First-principles data

crystal	space group	system	theory	result
ZrNbMn2	I4/mmm	-	r²SCAN	E_hull 127 meV atom⁻¹; energy of cohesion 4.65 eV per atom; DOS at the Fermi level 0.49 per eV per atom; bare electronic specific heat coefficient γ 4.60 mJ/(mol K²); density ρ 7.03 g/cm3
Fe6CAs2	P-31m	at 10 GPa	PBEsol+DMFT	γel 77.031 mJ/(mol K²)
RhPdSn	Pnma	-	r²SCAN	E_hull 0.0 meV atom⁻¹; energy of cohesion 4.73 eV per atom; DOS at the Fermi level 0.58 per eV per atom; bare electronic specific heat coefficient γ 4.08 mJ/(mol K²); density ρ 11.19 g/cm3; spin-orbit-corrected formation energy per atom -0.458 eV per atom
AmZnPO	R-3m	-	r²SCAN	E_hull 0.0 meV atom⁻¹; energy of cohesion 4.27 eV per atom; DOS at the Fermi level 0.38 per eV per atom; bare electronic specific heat coefficient γ 3.52 mJ/(mol K²); density ρ 8.55 g/cm3; spin-orbit-corrected formation energy per atom -1.815 eV per atom